First-principles data

DFT-r2SCAN predicts that LaPdGeSi (space group Cmcm) has an electric field gradient Vzz at Si of -4.10 ×10²¹ V/m² and a quadrupole asymmetry parameter for silicon of 0.18. r2SCAN+rVV10 gives orthorhombic Ba(H2Se)(SeH)2 (space group Pmc21, #26) an electric field gradient Vzz at Ba of -6.33 ×10²¹ V/m², a quadrupole asymmetry parameter for barium of 0.75, a magnitude of e²qQ/h at the Ba site of 36.1 MHz and a highest Ba NQR frequency of 19.7 MHz. DFT-r2SCAN predicts that orthorhombic Ba2Pd3Ga5 (space group Ibam, #72) has an electric field gradient Vzz at Ba of 2.40 ×10²¹ V/m², a quadrupole asymmetry parameter for barium of 0.39, a magnitude of e²qQ/h at the Ba site of 13.7 MHz and a highest Ba NQR frequency of 7.02 MHz. r2SCAN+rVV10 predicts that orthorhombic Y3SnSe2 (space group Immm, #71) has an electric field gradient Vzz at Sn of 1.79 ×10²¹ V/m², a quadrupole asymmetry parameter for tin of 0.36, an electric field gradient Vzz at Se of 1.34 ×10²¹ V/m² and a quadrupole asymmetry parameter for selenium of 0.82. r2SCAN+U predicts that tetragonal BaLa2Mn2O7 (space group I4/mmm, #139) has an electric field gradient Vzz at Ba of 7.84 ×10²¹ V/m², a quadrupole asymmetry parameter for barium of 0.00, a magnitude of e²qQ/h at the Ba site of 44.7 MHz, a highest Ba NQR frequency of 22.4 MHz, an electric field gradient Vzz at La of -15.7 ×10²¹ V/m² and a quadrupole asymmetry parameter for lanthanum of 0.00. DFT-r2SCAN gives orthorhombic Y2RhPdGa4 (space group Amm2, #38) an electric field gradient Vzz at Rh of -4.39 ×10²¹ V/m², a quadrupole asymmetry parameter for rhodium of 0.85, an electric field gradient Vzz at Pd of 5.06 ×10²¹ V/m², a quadrupole asymmetry parameter for palladium of 0.72, a magnitude of e²qQ/h at the Pd site of 80.8 MHz and a highest Pd NQR frequency of 22.4 MHz. DFT-r2SCAN predicts that FrCuF3 (space group P4/mbm) has an electric field gradient Vzz at Fr of 6.99 ×10²¹ V/m², a quadrupole asymmetry parameter for francium of 0.00, an electric field gradient Vzz at Cu of -12.3 ×10²¹ V/m², a quadrupole asymmetry parameter for copper of 0.17, a magnitude of e²qQ/h at the Cu site of 65.5 MHz and a highest Cu NQR frequency of 32.9 MHz. DFT-r2SCAN gives trigonal Cs2PoF6 (space group P-3m1, #164) an electric field gradient Vzz at Cs of -2.88 ×10²¹ V/m², a quadrupole asymmetry parameter for cesium of 0.00, a magnitude of e²qQ/h at the Cs site of 0.239 MHz, a highest Cs NQR frequency of 0.051 MHz, an electric field gradient Vzz at Po of 6.99 ×10²¹ V/m² and a quadrupole asymmetry parameter for polonium of 0.00. DFT-r2SCAN predicts that monoclinic SnSi2S6 (space group C2/c, #15) has an electric field gradient Vzz at Sn of -4.38 ×10²¹ V/m², a quadrupole asymmetry parameter for tin of 0.23, an electric field gradient Vzz at Si of 1.24 ×10²¹ V/m² and a quadrupole asymmetry parameter for silicon of 0.97. r2SCAN+rVV10 predicts that monoclinic Rb2Na3InBr6 (space group C2/m, #12) has an electric field gradient Vzz at Rb of -3.17 ×10²¹ V/m², a quadrupole asymmetry parameter for rubidium of 0.15, a magnitude of e²qQ/h at the Rb site of 10.2 MHz, a highest Rb NQR frequency of 5.14 MHz, an electric field gradient Vzz at In of -1.77 ×10²¹ V/m² and a quadrupole asymmetry parameter for indium of 0.03. r2SCAN+rVV10 predicts that trigonal KCeHgCl6 (space group P-31c, #163) has an electric field gradient Vzz at K of 0.094 ×10²¹ V/m², a quadrupole asymmetry parameter for potassium of 0.00, a magnitude of e²qQ/h at the K site of 0.137 MHz, a highest K NQR frequency of 0.069 MHz, an electric field gradient Vzz at Cl of 6.94 ×10²¹ V/m² and a quadrupole asymmetry parameter for chlorine of 0.67. DFT-r2SCAN predicts that tetragonal HfZrRh (space group P4/nmm, #129) has an electric field gradient Vzz at Hf of 8.45 ×10²¹ V/m², a quadrupole asymmetry parameter for hafnium of 0.00, a magnitude of e²qQ/h at the Hf site of 688 MHz, a highest Hf NQR frequency of 147 MHz, an electric field gradient Vzz at Zr of 2.76 ×10²¹ V/m² and a quadrupole asymmetry parameter for zirconium of 0.00.